Within r2SCAN, CdSc3Ag2 intermetallic (P4/mmm, no. 123) is found to have a volume of 20.6 A^3/atom.